First-principles data

At the r2SCAN+rVV10 level, Na2AsI5 in Cm, no. 8 shows a convex hull distance ΔE_hull of 98 meV atom⁻¹, a cohesive energy (E_coh) of 2.31 eV/atom, a theoretical density of 4.02 g/cc and a formation energy per atom including spin-orbit coupling of -0.726 eV/atom.

According to r2SCAN, AlCm3TiS7 in P63, no. 173 has an average QTAIM charge of Al of 2.35 e, a mean net atomic charge of curium from Bader analysis of 1.86 e, an average QTAIM charge of Ti of 1.46 e and an average QTAIM charge of S of -1.34 e.

According to r2SCAN, LuZr2Pt3Sn2Bi in Imm2, no. 44 has a formation enthalpy of -1.1 eV/atom.

At the MACE-MPA-0 (machine-learned potential) level, Sr2AgAu5Ga8 in I4mm, no. 107 shows a bulk elastic modulus of 62 GPa.

According to r2SCAN+U+rVV10 shifted to the HSE06 gap, RbVBr3 in P63/mmc, no. 194 has a refractive index n (λ → ∞) of 1.83, an electronic dielectric constant of 3.35, a 589 nm refractive index of 1.87, a double refraction at long wavelengths of 0.042, a Δn at 589 nm of 0.049 and a constringence of 33.

At the HSE06+SOC level, SrSi2 in P4332, no. 212 shows a thermopower of the undoped material at 300 K assuming DOS-proportional scattering of 173 μV/K, a thermopower of the undoped material at 600 K assuming DOS-proportional scattering of 111 μV/K and a thermopower of the undoped material at 900 K assuming DOS-proportional scattering of 89 μV/K.

At the r2SCAN level, MgRh5 in R32 (at 12 GPa) shows a (V − V_0)/V_0 of -4.673 %.

According to r2SCAN, ZnMo2O7 in P21, no. 4 has a maximum thickness-shear-mode (TSM) coupling coefficient k² of 2.0 %, a maximum effective transverse piezoelectric coefficient e_31,f of 0.35 C m⁻² and a largest energy harvesting figure of merit e_31,f²/ε of 1.9 GPa.